Within vdW-DF3-opt2, monoclinic Mg2CoZn2Hg (space group C2/m, no. 12) is found to have a cell volume (Z = 2) of 196.1 Å³.

Within r2SCAN+rVV10, hexagonal CoRu2S6 (space group P63/mcm, no. 193) is found to have a cell volume (Z = 2) of 297.2 Å³.

Within r2SCAN+rVV10, SiBCP (space group P3m1) is found to have a cell volume (Z = 1) of 44.80 Å³ and a volume per atom of 11.20 Å³.

monoclinic Ta6Zn2GaAl3 (space group C2, no. 5) was studied in HSE, where its cell volume (24 atoms) equals 391.9 Å³.

Within DFT-LDA, spinel magnesium indium oxide is found to have a cell volume of 709.6 Å³ and a number of formula units Z of 8.

Within GGA-PBEsol, orthorhombic indium(III) telluride (In2Te3) (space group Fdd2, no. 43) is found to have a cell volume (40 atoms) of 1174 Å³ and a volume per atom of 29.35 Å³.

Within GGA-PBEsol, tetragonal TiTa2Ge2 (space group P4/mbm, no. 127) is found to have a cell volume of 159.6 Å³, a number of formula units Z of 2 and a volume per atom of 15.96 Å³.

Within r2SCAN+SOC, Ga3AlBAs5 (space group R3m) is found to have a cell volume (hexagonal axes) of 630.5 Å³ and a number of formula units Z of 3.

orthorhombic LaBi2AlO6 (space group Pmn21, no. 31) was studied in r²SCAN, where its cell volume (Z = 2) equals 309.9 Å³.

Within HSE, monoclinic K4IrS4 (space group C2/m, no. 12) (remark: not the ground state) is found to have a cell volume of 527.4 Å³, a number of formula units Z of 2 and a volume per atom of 29.30 Å³.

tetragonal Ni2V2Si3Ge (space group P4mm, no. 99) was studied in optPBE-vdW, where its cell volume equals 101.8 Å³, its number of formula units Z equals 1 and its volume per atom equals 12.72 Å³.

Within GGA-PBEsol, monoclinic magnesium metasilicate (MgSiO3) (space group Cm, no. 8) is found to have a cell volume of 198.1 Å³, a number of formula units Z of 4 and a volume per atom of 9.906 Å³.

Within GGA-PBEsol, cubic Be3HgSe4 (space group P-43m, no. 215) is found to have a cell volume of 156.5 Å³ and a number of formula units Z of 1.

Within r²SCAN, monoclinic CaAg4MgO4 (space group P21, no. 4) is found to have a cell volume (20 atoms) of 313.0 Å³ and a volume per atom of 15.65 Å³.

orthorhombic CoVSe3 (space group Ama2, no. 40) was studied in r2SCAN+rVV10, where its cell volume (Z = 4) equals 441.0 Å³ and its volume per atom equals 22.05 Å³.

DyRe2SiC (space group Cmcm) was studied in r²SCAN, where its cell volume (Z = 4) equals 308.8 Å³ and its volume per atom equals 15.44 Å³.